Calculations on wurtz-stannite AgCd2GaSe4 with r²SCAN+rVV10 yield a quadrupole coupling size (Ga) of 1.51 MHz and a highest NQR line (Ga) of 0.830 MHz.
Calculations on La2NiGa10 (No. 139) with DFT (r2SCAN) yield a quadrupole coupling size (Ni) of 6.12 MHz and a highest NQR line (Ni) of 3.06 MHz.
Calculations on MgGa4Al4 (No. 139) with DFT (r2SCAN) yield a quadrupole coupling size (Ga) of 9.62 MHz, a highest NQR line (Ga) of 5.18 MHz, a field gradient Vzz (Al) of -0.62 ×10²¹ V/m², a field gradient's asymmetry (Al) of 0.10, a quadrupole coupling size (Al) of 2.21 MHz and a highest NQR line (Al) of 0.663 MHz.
Calculations on Sr2Ni2Zn15 (No. 166) with DFT (r2SCAN) yield a quadrupole coupling size (Ni) of 6.29 MHz and a highest NQR line (Ni) of 3.14 MHz.
Calculations on C13H18ClNO (No. 2) with r²SCAN+rVV10 yield a quadrupole coupling size (N) of 6.64 MHz, a highest NQR line (N) of 6.11 MHz, a field gradient Vzz (Cl) of 50.6 ×10²¹ V/m², a field gradient's asymmetry (Cl) of 0.02, a quadrupole coupling size (Cl) of 100 MHz and a highest NQR line (Cl) of 50.0 MHz.
With DFT (r2SCAN), we obtain for La12Co6Ag (Im-3) a quadrupole coupling size (Co) of 36.0 MHz and a highest NQR line (Co) of 7.69 MHz.
With DFT (r2SCAN), we obtain for BaNiGa (No. 14) a quadrupole coupling size (Ni) of 15.5 MHz, a highest NQR line (Ni) of 8.04 MHz, a field gradient Vzz (Ga) of -11.6 ×10²¹ V/m², a field gradient's asymmetry (Ga) of 0.63, a quadrupole coupling size (Ga) of 48.1 MHz and a highest NQR line (Ga) of 25.6 MHz.
With r²SCAN+U, we obtain for BaMgCoF7 (No. 14) a quadrupole coupling size (Mg) of 4.15 MHz, a highest NQR line (Mg) of 1.24 MHz, a field gradient Vzz (Co) of 19.6 ×10²¹ V/m², a field gradient's asymmetry (Co) of 0.04, a quadrupole coupling size (Co) of 199 MHz and a highest NQR line (Co) of 42.7 MHz.
With DFT (r2SCAN), we obtain for Na3GaCr2S6 (No. 12) a quadrupole coupling size (Cr) of 1.93 MHz and a highest NQR line (Cr) of 1.01 MHz.
With DFT (r2SCAN), we obtain for Ba2Mg(BO3)2 (R-3m) a quadrupole coupling size (Mg) of 1.16 MHz, a highest NQR line (Mg) of 0.349 MHz, a field gradient Vzz (B) of 2.65 ×10²¹ V/m², a field gradient's asymmetry (B) of 0.00, a quadrupole coupling size (B) of 2.60 MHz and a highest NQR line (B) of 1.30 MHz.
With DFT (r2SCAN), we obtain for ScMg2Zn (Cmcm) a quadrupole coupling size (Mg) of 3.87 MHz, a highest NQR line (Mg) of 1.07 MHz, a field gradient Vzz (Zn) of 2.87 ×10²¹ V/m², a field gradient's asymmetry (Zn) of 0.34, a quadrupole coupling size (Zn) of 8.45 MHz and a highest NQR line (Zn) of 2.48 MHz.
With r²SCAN+U, we obtain for Ac2ZnCrO6 (No. 123) a quadrupole coupling size (Cr) of 15.8 MHz, a highest NQR line (Cr) of 7.90 MHz, a field gradient Vzz (Ac) of 7.93 ×10²¹ V/m² and a field gradient's asymmetry (Ac) of 0.47.
Calculations on La2NiCu3Sb4 (No. 115) with DFT (r2SCAN) yield a quadrupole coupling size (Ni) of 2.23 MHz and a highest NQR line (Ni) of 1.12 MHz.
With r²SCAN+rVV10, we obtain for C15H8Cl5NO (No. 2) a quadrupole coupling size (N) of 4.01 MHz and a highest NQR line (N) of 3.10 MHz.
With DFT (r2SCAN), we obtain for BaMn2PN (No. 63) a quadrupole coupling size (N) of 0.063 MHz and a highest NQR line (N) of 0.049 MHz.
Calculations on Rb2K2RuO4 (No. 12) with DFT (r2SCAN) yield a quadrupole coupling size (K) of 5.08 MHz, a highest NQR line (K) of 2.55 MHz, a field gradient Vzz (Ru) of 1.66 ×10²¹ V/m², a field gradient's asymmetry (Ru) of 0.37, a quadrupole coupling size (Ru) of 18.5 MHz and a highest NQR line (Ru) of 5.41 MHz.